Simulation summary

Calculations on LiSrCu (C2/m) with r²SCAN, from the Fermi surface yield a mean plasma energy ħω_p of 3.94 eV.

With r²SCAN+rVV10, from the Fermi surface, we obtain for monoclinic Tb$_{3}$HfS$_{6}$ (P2$_{1}$/m, No. 11) a mean plasma energy ħω_p of 1.34 eV.

With r²SCAN, from the Fermi surface, we obtain for Ta3WN4 (P-6m2) a mean plasma energy ħω_p of 4.37 eV.

With r²SCAN+rVV10, from the Fermi surface, we obtain for tetragonal Y$_{4}$Bi$_{3}$Te (I4/mmm, No. 139) a mean plasma energy ħω_p of 3.35 eV.

With r²SCAN, from the Fermi surface, we obtain for Hf2InC MAX phase (P63/mmc) a mean plasma energy ħω_p of 4.21 eV.

Calculations on CuAlSi (P63/mmc) with r²SCAN, from the Fermi surface yield a mean plasma energy ħω_p of 9.76 eV.

With r²SCAN, from the Fermi surface, we obtain for tetragonal Ti$_{2}$Tc$_{3}$ (I4/mmm, No. 139) a mean plasma energy ħω_p of 5.05 eV.

Calculations on hexagonal ScPo (P6$_{3}$/mmc, No. 194) with r²SCAN, from the Fermi surface yield a mean plasma energy ħω_p of 2.79 eV.